Calculated properties

According to r2SCAN with spin–orbit coupling, electrons in NdRuAsO [P4/nmm] (remark: The undoped crystal's own electrons and holes change the coefficient by 10 μV/K or more up to 10²¹ per cm³ at 300 K, up to 10²¹ at 600 K and up to 10²¹ at 900 K, and the second set's often at heavier doping and lower temperature too. Those values, of which some even have their sign reversed, hang on the overlap, and on giving electrons and holes the same relaxation time. r2SCAN can close a real gap. In the DFT code and without spin-orbit coupling, HSE06 gives these bands no gap) has a thermoelectric power at 600 K and a carrier density of 1e+18 cm⁻³ of 4 uV/K, a thermoelectric power at 600 K and a carrier density of 1e+19 cm⁻³ of 4 uV/K, a thermoelectric power at 600 K and a carrier density of 1e+20 cm⁻³ of 4 uV/K and a thermoelectric power at 600 K and a carrier density of 1e+21 cm⁻³ of 4 uV/K.
According to HSE06 with spin–orbit coupling, electrons in the conduction band of AlGa₂Sb₃ [I4̄m2] has a thermoelectric power at 600 K and a carrier density of 1e+18 cm⁻³ of -542 uV/K, a thermoelectric power at 600 K and a carrier density of 1e+19 cm⁻³ of -348 uV/K, a thermoelectric power at 600 K and a carrier density of 1e+20 cm⁻³ of -167 uV/K and a thermoelectric power at 600 K and a carrier density of 1e+21 cm⁻³ of -62 uV/K.
At the HSE06 with spin–orbit coupling level, electrons in CaSc2Se4 [P2/m] shows a thermoelectric power at 600 K and a carrier density of 1e+18 cm⁻³ of -563 uV/K, a thermoelectric power at 600 K and a carrier density of 1e+19 cm⁻³ of -367 uV/K, a thermoelectric power at 600 K and a carrier density of 1e+20 cm⁻³ of -189 uV/K and a thermoelectric power at 600 K and a carrier density of 1e+21 cm⁻³ of -71 uV/K.
At the r2SCAN with spin–orbit coupling level, electrons in the conduction band of ThNF [R3̄m] shows a thermoelectric power at 600 K and a carrier density of 1e+18 cm⁻³ of -711 uV/K, a thermoelectric power at 600 K and a carrier density of 1e+19 cm⁻³ of -513 uV/K, a thermoelectric power at 600 K and a carrier density of 1e+20 cm⁻³ of -315 uV/K and a thermoelectric power at 600 K and a carrier density of 1e+21 cm⁻³ of -123 uV/K.
At the r2SCAN with spin–orbit coupling level, electrons in the conduction band of PtSe₂ [R3̄m] (remark: The undoped crystal's own electrons and holes change the coefficient by 10 μV/K or more up to 10¹⁹ per cm³ at 600 K and up to 10²⁰ at 900 K, and the second set's often at heavier doping and lower temperature too. Those values hang on the gap, and on giving electrons and holes the same relaxation time. r2SCAN usually makes a gap too narrow. HSE06 gives these bands a gap of 0.76 eV) shows a thermoelectric power at 600 K and a carrier density of 1e+18 cm⁻³ of -327 uV/K, a thermoelectric power at 600 K and a carrier density of 1e+19 cm⁻³ of -448 uV/K, a thermoelectric power at 600 K and a carrier density of 1e+20 cm⁻³ of -280 uV/K and a thermoelectric power at 600 K and a carrier density of 1e+21 cm⁻³ of -113 uV/K.
At the r2SCAN with spin–orbit coupling level, electrons in the conduction band of beta′-As₂Te₃ (remark: The undoped crystal's own electrons and holes change the coefficient by 10 μV/K or more up to 10¹⁹ per cm³ at 600 K and up to 10²⁰ at 900 K, and the second set's often at heavier doping and lower temperature too. Those values hang on the gap, and on giving electrons and holes the same relaxation time. r2SCAN usually makes a gap too narrow. In the DFT code and without spin-orbit coupling, HSE06 gives these bands a gap of 0.62 eV) shows a thermoelectric power at 600 K and a carrier density of 1e+18 cm⁻³ of -105 uV/K, a thermoelectric power at 600 K and a carrier density of 1e+19 cm⁻³ of -298 uV/K, a thermoelectric power at 600 K and a carrier density of 1e+20 cm⁻³ of -184 uV/K and a thermoelectric power at 600 K and a carrier density of 1e+21 cm⁻³ of -71 uV/K.
At the HSE06 with spin–orbit coupling level, valence-band holes in TaGaO₄ [I4₁md] shows a thermoelectric power at 600 K and a carrier density of 1e+18 cm⁻³ of 660 uV/K, a thermoelectric power at 600 K and a carrier density of 1e+19 cm⁻³ of 462 uV/K, a thermoelectric power at 600 K and a carrier density of 1e+20 cm⁻³ of 268 uV/K and a thermoelectric power at 600 K and a carrier density of 1e+21 cm⁻³ of 102 uV/K.
At the r2SCAN with spin–orbit coupling level, valence-band holes in WBi₆O₁₂ [R3̄] shows a thermoelectric power at 600 K and a carrier density of 1e+18 cm⁻³ of 655 uV/K, a thermoelectric power at 600 K and a carrier density of 1e+19 cm⁻³ of 458 uV/K, a thermoelectric power at 600 K and a carrier density of 1e+20 cm⁻³ of 267 uV/K and a thermoelectric power at 600 K and a carrier density of 1e+21 cm⁻³ of 108 uV/K.
At the r2SCAN with spin–orbit coupling level, electrons in the conduction band of wurtzite AlP shows a thermoelectric power at 600 K and a carrier density of 1e+18 cm⁻³ of -631 uV/K, a thermoelectric power at 600 K and a carrier density of 1e+19 cm⁻³ of -434 uV/K, a thermoelectric power at 600 K and a carrier density of 1e+20 cm⁻³ of -249 uV/K and a thermoelectric power at 600 K and a carrier density of 1e+21 cm⁻³ of -108 uV/K.
At the HSE06 with spin–orbit coupling level, electrons in ZnPt3O6 [Cmmm] shows a thermoelectric power at 600 K and a carrier density of 1e+18 cm⁻³ of -670 uV/K, a thermoelectric power at 600 K and a carrier density of 1e+19 cm⁻³ of -474 uV/K, a thermoelectric power at 600 K and a carrier density of 1e+20 cm⁻³ of -295 uV/K and a thermoelectric power at 600 K and a carrier density of 1e+21 cm⁻³ of -160 uV/K.
At the r2SCAN with spin–orbit coupling level, electrons in the conduction band of Sr₂Sc₂B₄O₁₁ [P1̄] (remark: The electrons are so heavy that they may hop rather than move in bands, which the calculation assumes) shows a thermoelectric power at 600 K and a carrier density of 1e+18 cm⁻³ of -791 uV/K, a thermoelectric power at 600 K and a carrier density of 1e+19 cm⁻³ of -593 uV/K, a thermoelectric power at 600 K and a carrier density of 1e+20 cm⁻³ of -394 uV/K and a thermoelectric power at 600 K and a carrier density of 1e+21 cm⁻³ of -195 uV/K.
At the HSE06 with spin–orbit coupling level, holes in HgCdTe2 [R3m] shows a thermoelectric power at 600 K and a carrier density of 1e+18 cm⁻³ of 257 uV/K, a thermoelectric power at 600 K and a carrier density of 1e+19 cm⁻³ of 336 uV/K, a thermoelectric power at 600 K and a carrier density of 1e+20 cm⁻³ of 160 uV/K and a thermoelectric power at 600 K and a carrier density of 1e+21 cm⁻³ of 50 uV/K.
At the HSE06 with spin–orbit coupling level, electrons in the conduction band of SrBr₂ [Pnma] shows a thermoelectric power at 600 K and a carrier density of 1e+18 cm⁻³ of -445 uV/K, a thermoelectric power at 600 K and a carrier density of 1e+19 cm⁻³ of -253 uV/K and a thermoelectric power at 600 K and a carrier density of 1e+20 cm⁻³ of -87 uV/K.
At the r2SCAN with spin–orbit coupling level, electrons in the conduction band of MgBiO₃ [P2₁/c] shows a thermoelectric power at 600 K and a carrier density of 1e+18 cm⁻³ of -662 uV/K, a thermoelectric power at 600 K and a carrier density of 1e+19 cm⁻³ of -466 uV/K, a thermoelectric power at 600 K and a carrier density of 1e+20 cm⁻³ of -282 uV/K and a thermoelectric power at 600 K and a carrier density of 1e+21 cm⁻³ of -146 uV/K.
According to HSE06 with spin–orbit coupling, valence-band holes in ordered In₁.₇₅Ga₀.₂₅O₃ [C2/c] (remark: The holes are so heavy that they may hop rather than move in bands, which the calculation assumes) has a thermoelectric power at 600 K and a carrier density of 1e+18 cm⁻³ of 843 uV/K, a thermoelectric power at 600 K and a carrier density of 1e+19 cm⁻³ of 645 uV/K, a thermoelectric power at 600 K and a carrier density of 1e+20 cm⁻³ of 447 uV/K and a thermoelectric power at 600 K and a carrier density of 1e+21 cm⁻³ of 250 uV/K.
According to HSE06 with spin–orbit coupling, valence-band holes in antiperovskite InNi₃N has a thermoelectric power at 600 K and a carrier density of 1e+18 cm⁻³ of 15 uV/K, a thermoelectric power at 600 K and a carrier density of 1e+19 cm⁻³ of 15 uV/K, a thermoelectric power at 600 K and a carrier density of 1e+20 cm⁻³ of 15 uV/K and a thermoelectric power at 600 K and a carrier density of 1e+21 cm⁻³ of 16 uV/K.
According to HSE06 with spin–orbit coupling, electrons in the conduction band of SnTiY₂O₇ [Imma] has a thermoelectric power at 600 K and a carrier density of 1e+18 cm⁻³ of -678 uV/K, a thermoelectric power at 600 K and a carrier density of 1e+19 cm⁻³ of -480 uV/K, a thermoelectric power at 600 K and a carrier density of 1e+20 cm⁻³ of -288 uV/K and a thermoelectric power at 600 K and a carrier density of 1e+21 cm⁻³ of -133 uV/K.
According to HSE06 with spin–orbit coupling, electrons in the conduction band of TaSrAsO₆ [P312] has a thermoelectric power at 600 K and a carrier density of 1e+18 cm⁻³ of -546 uV/K, a thermoelectric power at 600 K and a carrier density of 1e+19 cm⁻³ of -349 uV/K, a thermoelectric power at 600 K and a carrier density of 1e+20 cm⁻³ of -167 uV/K and a thermoelectric power at 600 K and a carrier density of 1e+21 cm⁻³ of -53 uV/K.
At the r2SCAN with spin–orbit coupling level, electrons in the conduction band of Al₆C₃N₂ [R3̄m] (remark: The undoped crystal's own electrons and holes change the coefficient by 10 μV/K or more up to 10²⁰ per cm³ at 300 K, up to 10²⁰ at 600 K and up to 10²⁰ at 900 K, and the second set's often at heavier doping and lower temperature too. Those values hang on the gap, and on giving electrons and holes the same relaxation time. r2SCAN can close a real gap. HSE06 gives these bands a gap of 0.40 eV) shows a thermoelectric power at 600 K and a carrier density of 1e+18 cm⁻³ of -81 uV/K, a thermoelectric power at 600 K and a carrier density of 1e+19 cm⁻³ of -82 uV/K, a thermoelectric power at 600 K and a carrier density of 1e+20 cm⁻³ of -94 uV/K and a thermoelectric power at 600 K and a carrier density of 1e+21 cm⁻³ of -43 uV/K.
According to r2SCAN with spin–orbit coupling, valence-band holes in RhScTe [F4̄3m] (remark: The undoped crystal's own electrons and holes change the coefficient by 10 μV/K or more up to 10¹⁹ per cm³ at 900 K, and the second set's often at heavier doping and lower temperature too. Those values hang on the gap, and on giving electrons and holes the same relaxation time. r2SCAN usually makes a gap too narrow. HSE06 gives these bands a gap of 0.91 eV) has a thermoelectric power at 600 K and a carrier density of 1e+18 cm⁻³ of 526 uV/K, a thermoelectric power at 600 K and a carrier density of 1e+19 cm⁻³ of 334 uV/K, a thermoelectric power at 600 K and a carrier density of 1e+20 cm⁻³ of 164 uV/K and a thermoelectric power at 600 K and a carrier density of 1e+21 cm⁻³ of 64 uV/K.
At the HSE06 with spin–orbit coupling level, electrons in the conduction band of Li₂AlO₄B [P2₁/c] shows a thermoelectric power at 600 K and a carrier density of 1e+18 cm⁻³ of -512 uV/K, a thermoelectric power at 600 K and a carrier density of 1e+19 cm⁻³ of -316 uV/K and a thermoelectric power at 600 K and a carrier density of 1e+20 cm⁻³ of -138 uV/K.
At the r2SCAN with spin–orbit coupling level, valence-band holes in Mg₂CaN₂ [P3̄m1] shows a thermoelectric power at 600 K and a carrier density of 1e+18 cm⁻³ of 744 uV/K, a thermoelectric power at 600 K and a carrier density of 1e+19 cm⁻³ of 546 uV/K, a thermoelectric power at 600 K and a carrier density of 1e+20 cm⁻³ of 353 uV/K and a thermoelectric power at 600 K and a carrier density of 1e+21 cm⁻³ of 179 uV/K.
At the HSE06 with spin–orbit coupling level, valence-band holes in V₂SrO₂F₈ [C2/m] (remark: The holes are so heavy that they may hop rather than move in bands, which the calculation assumes) shows a thermoelectric power at 600 K and a carrier density of 1e+18 cm⁻³ of 857 uV/K, a thermoelectric power at 600 K and a carrier density of 1e+19 cm⁻³ of 659 uV/K, a thermoelectric power at 600 K and a carrier density of 1e+20 cm⁻³ of 460 uV/K and a thermoelectric power at 600 K and a carrier density of 1e+21 cm⁻³ of 261 uV/K.
According to r2SCAN with spin–orbit coupling, holes in SrCaYBiO6 [P-1] has a thermoelectric power at 600 K and a carrier density of 1e+18 cm⁻³ of 825 uV/K, a thermoelectric power at 600 K and a carrier density of 1e+19 cm⁻³ of 627 uV/K, a thermoelectric power at 600 K and a carrier density of 1e+20 cm⁻³ of 429 uV/K and a thermoelectric power at 600 K and a carrier density of 1e+21 cm⁻³ of 235 uV/K.
According to r2SCAN with spin–orbit coupling, holes in BaScS2F [P4/mmm] has a thermoelectric power at 600 K and a carrier density of 1e+18 cm⁻³ of 562 uV/K, a thermoelectric power at 600 K and a carrier density of 1e+19 cm⁻³ of 366 uV/K, a thermoelectric power at 600 K and a carrier density of 1e+20 cm⁻³ of 186 uV/K and a thermoelectric power at 600 K and a carrier density of 1e+21 cm⁻³ of 89 uV/K.
At the HSE06 with spin–orbit coupling level, valence-band holes in InLiSi₂O₆ clinopyroxene shows a thermoelectric power at 600 K and a carrier density of 1e+18 cm⁻³ of 794 uV/K, a thermoelectric power at 600 K and a carrier density of 1e+19 cm⁻³ of 596 uV/K, a thermoelectric power at 600 K and a carrier density of 1e+20 cm⁻³ of 398 uV/K and a thermoelectric power at 600 K and a carrier density of 1e+21 cm⁻³ of 202 uV/K.
According to r2SCAN with spin–orbit coupling, electrons in the conduction band of YRbTe₂ [P6₃/mmc] has a thermoelectric power at 600 K and a carrier density of 1e+18 cm⁻³ of -626 uV/K, a thermoelectric power at 600 K and a carrier density of 1e+19 cm⁻³ of -428 uV/K, a thermoelectric power at 600 K and a carrier density of 1e+20 cm⁻³ of -236 uV/K and a thermoelectric power at 600 K and a carrier density of 1e+21 cm⁻³ of -87 uV/K.
At the r2SCAN with spin–orbit coupling level, valence-band holes in In₃CuP₂S₂ [P4̄m2] (remark: The undoped crystal's own electrons and holes change the coefficient by 10 μV/K or more up to 10¹⁸ per cm³ at 300 K, up to 10¹⁹ at 600 K and up to 10²⁰ at 900 K, and the second set's often at heavier doping and lower temperature too. Those values, of which some even have their sign reversed, hang on the gap, and on giving electrons and holes the same relaxation time. r2SCAN usually makes a gap too narrow. HSE06 gives these bands a gap of 1.02 eV) shows a thermoelectric power at 600 K and a carrier density of 1e+18 cm⁻³ of -178 uV/K, a thermoelectric power at 600 K and a carrier density of 1e+19 cm⁻³ of 246 uV/K, a thermoelectric power at 600 K and a carrier density of 1e+20 cm⁻³ of 316 uV/K and a thermoelectric power at 600 K and a carrier density of 1e+21 cm⁻³ of 144 uV/K.
According to r2SCAN with spin–orbit coupling, electrons in the conduction band of RuTiSi [Pnma] (remark: The undoped crystal's own electrons and holes change the coefficient by 10 μV/K or more up to 10²¹ per cm³ at 300 K, up to 10²¹ at 600 K and up to 10²¹ at 900 K, and the second set's often at heavier doping and lower temperature too. Those values hang on the overlap, and on giving electrons and holes the same relaxation time. HSE06 gives these bands no gap) has a thermoelectric power at 600 K and a carrier density of 1e+18 cm⁻³ of -30 uV/K, a thermoelectric power at 600 K and a carrier density of 1e+19 cm⁻³ of -30 uV/K, a thermoelectric power at 600 K and a carrier density of 1e+20 cm⁻³ of -34 uV/K and a thermoelectric power at 600 K and a carrier density of 1e+21 cm⁻³ of -55 uV/K.
According to hybrid DFT (HSE06), electrons in Hf7TiO16 [P-1] (remark: The electrons are so heavy that they may hop rather than move in bands, which the calculation assumes) has a thermoelectric power at 600 K and a carrier density of 1e+18 cm⁻³ of -794 uV/K, a thermoelectric power at 600 K and a carrier density of 1e+19 cm⁻³ of -595 uV/K, a thermoelectric power at 600 K and a carrier density of 1e+20 cm⁻³ of -397 uV/K and a thermoelectric power at 600 K and a carrier density of 1e+21 cm⁻³ of -195 uV/K.
According to HSE06 with spin–orbit coupling, electrons in the conduction band of TiCaO₃ [Imma] has a thermoelectric power at 600 K and a carrier density of 1e+18 cm⁻³ of -686 uV/K, a thermoelectric power at 600 K and a carrier density of 1e+19 cm⁻³ of -488 uV/K, a thermoelectric power at 600 K and a carrier density of 1e+20 cm⁻³ of -298 uV/K and a thermoelectric power at 600 K and a carrier density of 1e+21 cm⁻³ of -142 uV/K.
According to HSE06 with spin–orbit coupling, valence-band holes in Ba₂LiSi₃ [Fddd] has a thermoelectric power at 600 K and a carrier density of 1e+19 cm⁻³ of 100 uV/K, a thermoelectric power at 600 K and a carrier density of 1e+20 cm⁻³ of 266 uV/K and a thermoelectric power at 600 K and a carrier density of 1e+21 cm⁻³ of 79 uV/K.